DFT results

Q: What does PBE+D3(BJ) give for TaSe2 (tantalum selenide) (P63/mmc)?
A: The cell volume V is 125.5 Å³ and the number of atoms in the cell is 6.

Task: estimate the r2SCAN meta-GGA result for the Pd-Pb compound PdPb4 (Ccce).
Answer: cell volume V (20 atoms) 554.7 Å³

Q: What does r2SCAN meta-GGA give for Zr2TiNi4As4 (zirconium titanium nickel arsenide) (Pm)?
A: The cell volume V is 171.9 Å³, the number of formula units Z is 1 and the volume per atom is 15.63 Å³.

Task: estimate the r2SCAN meta-GGA result for Mg7Ga (P-6m2).
Answer: cell volume V (Z = 1) 170.3 Å³

Q: What does r2SCAN+U give for CuFeO3 (R-3)?
A: The cell volume V (hexagonal axes) is 293.4 Å³ and the number of formula units Z is 6.

Task: estimate the r2SCAN+rVV10 result for LiAsO3 (C2/c).
Answer: cell volume V (Z = 8) 453.2 Å³

Task: estimate the r2SCAN meta-GGA result for Li3CrS2 (lithium chromium sulfide) (F-43m).
Answer: cell volume V (Z = 16) 1514 Å³

Task: estimate the r2SCAN meta-GGA result for BaSrMgAl (F-43m).
Answer: cell volume V 573.1 Å³ and number of formula units Z 4

Q: What does r2SCAN+rVV10 give for Rb2Pb3O7 (rubidium lead oxide) (C2)?
A: The cell volume V is 379.4 Å³ and the number of atoms in the cell is 24.

Q: What does r2SCAN meta-GGA give for zincblende InP?
A: The cell volume V is 205.8 Å³ and the number of atoms in the cell is 8.

Q: What does PET-OMAD-S (machine-learned potential) give for Cd2SSe (P4/mmm)?
A: The cell volume V is 84.33 Å³ and the number of atoms in the cell is 4.

Q: What does DFT (PBEsol) give for the Co-Ni-Cu compound Co5NiCu2 (P2/m)?
A: The cell volume V (8 atoms) is 84.87 Å³.

Q: What does DFT (PBEsol) give for In2SnBr2I2 (C2/m)?
A: The cell volume V is 501.5 Å³ and the number of formula units Z is 2.

Task: estimate the PET-OMAD-S+D3(BJ) (machine-learned potential) result for Bi2SSeCl2 (Cm).
Answer: cell volume V (12 atoms) 320.1 Å³

Task: estimate the PET-OMAD-S (machine-learned potential) result for α-ThSi2-type LaSi2 (I41/amd).
Answer: cell volume V (Z = 4) 250.9 Å³ and volume per atom 20.91 Å³

Task: estimate the r2SCAN meta-GGA result for Ge5Si11 (Pm).
Answer: cell volume V (16 atoms) 333.7 Å³ and volume per atom 20.85 Å³

Task: estimate the rMS-RPBEl result for Al3B4P5As2 (Imm2).
Answer: cell volume V 447.7 Å³ and number of atoms in the cell 28

Task: estimate the SevenNet-l3i5 (machine-learned potential) result for CaB2O4 (Cccm).
Answer: cell volume V 278.3 Å³, number of formula units Z 4 and volume per atom 9.941 Å³

Q: What does r2SCAN+SOC give for the Mg-Ta-Rh compound MgTaRh2 (I4/mmm)?
A: The cell volume V is 121.6 Å³ and the number of formula units Z is 2.

Task: estimate the r2SCAN meta-GGA result for Er4VHO3(C2O4)2(HPO3)3·8H2O (P1).
Answer: cell volume V (60 atoms) 616.2 Å³

Q: What does DFT-LDA give for SbAsV2O8 (P1)?
A: The cell volume V is 133.9 Å³ and the number of formula units Z is 1.

Task: estimate the r2SCAN+rVV10 result for C12H6N2S4 (P21/c).
Answer: cell volume V 596.2 Å³ and number of formula units Z 2

Q: What does rev-vdW-DF2 give for InB5N4Sb2 (Cm) (remark: doubtful: the cells may differ in a second way, such as a distortion that only some of them made, so their differences needn't come from the stated change)?
A: The cell volume V is 322.1 Å³ and the number of formula units Z is 2.

Task: estimate the r2SCAN meta-GGA result for Ca2Rh5Ge4 (calcium rhodium germanide) (Fmmm).
Answer: cell volume V (44 atoms) 796.8 Å³ and volume per atom 18.11 Å³